r²SCAN+rVV10 gives C<sub>29</sub>H<sub>35</sub>NO<sub>6</sub> (P1, No. 1) a formation energy of -0.22 eV/atom.
r²SCAN+rVV10 gives amorphous Ga-Si-In-O (cation ratio Ga:Si:In = 83:9:8) (remark: a learned potential made the glass) a density of 5.054 g/cm³, a Young's modulus of 108.419 GPa, a mean coordination of the cations of 4.565, a mean bond length of 1.896 Å and a formation energy of -2.079 eV/atom.
r²SCAN predicts that Gd2PtAl6Si4 (R-3m) (remark: metallic, and in good metals electrons carry most of the heat) has a bulk over shear modulus of 1.69, a longitudinal sound speed of 5.63 km/s, a transverse sound speed of 3.24 km/s, a mean sound speed of 3.60 km/s, a Debye temperature of 397 K and a minimum lattice thermal conductivity of 0.93 W/(m K).
r²SCAN shifted to the HSE06 gap predicts that Ag<sub>2</sub>ZnSiO<sub>4</sub> (I-4, No. 82) has a refractive index at long wavelengths of 1.92, an electronic permittivity of 3.69, a refractive index at 589 nm of 1.99, a birefringence at long wavelengths of 0.017, a birefringence at 589 nm of 0.027 and an onset of direct absorption at 1 per μm of 2.60 eV.
r²SCAN gives YIr<sub>2</sub>GeSi (P4/nmm, No. 129) a reflectance (450 nm) of 45 %, a reflectance (550 nm) of 48 %, a reflectance (633 nm) of 57 % and a reflectance (650 nm) of 57 %.
GW (G0W0 from r²SCAN) gives ZnBe3Se4 (P-43m) a calculated least direct gap of 4.22 eV, a quasiparticle weight at valence top of 0.80, a quasiparticle weight at conduction bottom of 0.82, a calculated band gap with spin-orbit coupling of 4.08 eV and a calculated least direct gap with spin-orbit coupling of 4.08 eV.
r²SCAN gives NaSrP<sub>3</sub>O<sub>9</sub> (P-1, No. 2) an energy above hull of 0.0 meV/atom, a cohesive energy of 5.38 eV/atom and a density of 3.13 g/cm³.
r²SCAN+rVV10 gives gallium aluminum telluride (Ga<sub>2</sub>AlTe<sub>3</sub>) (C2/m, No. 12) an energy above hull of 0.0 meV/atom, a cohesive energy of 3.32 eV/atom, a density of 4.92 g/cm³ and a formation energy with spin-orbit coupling of -0.424 eV/atom.
HSE06 + spin-orbit coupling gives electrons in Rb2Sn2O3 (R-3m) a highest power factor over relaxation time (300 K) of 4.1 ×10¹⁰ W/(m K² s), a highest power factor over relaxation time (600 K) of 15 ×10¹⁰ W/(m K² s) and a highest power factor over relaxation time (900 K) of 32 ×10¹⁰ W/(m K² s).
r²SCAN gives a (311) slab of ScHfOs<sub>2</sub> intermetallic (Fm-3m, No. 225) a surface energy of 2.61 J/m2.
PBEsol gives Zr<sub>2</sub>P<sub>2</sub>TeSe (Imm2, No. 44) a lowest optical phonon at the zone centre (negative if imaginary) of 109.1 cm⁻¹.
r²SCAN gives magnesium niobium oxide (Mg<sub>2</sub>Nb<sub>2</sub>O<sub>7</sub>) (C2/m, No. 12) a shear modulus of 27.8 GPa, a Young's modulus of 76.9 GPa, a Poisson ratio of 0.38, a density of 3.88 g/cm³, a hydrostatic bulk modulus of 104 GPa and a universal anisotropy index of 1.6.
r²SCAN+U+rVV10 predicts that magnesium vanadium bromide (MgVBr<sub>4</sub>) (P2/m, No. 10) has a calculated band gap of 3.29 eV.
r²SCAN predicts that a (100) slab of gallium orthovanadate (GaVO<sub>4</sub>) (I-4, No. 82) (terminated by O over O and GaV) has a surface energy of 0.66 J/m2.
HSE06 predicts that Sr2PbTe3 (Immm) has a calculated least direct gap of 2.20 eV.
r²SCAN+rVV10 gives WSiP<sub>3</sub> (P3m1, No. 156) (temperature: 300) a lattice thermal conductivity along c at 300 K by the Boltzmann equation in r2SCAN of 2.41 W/(m K).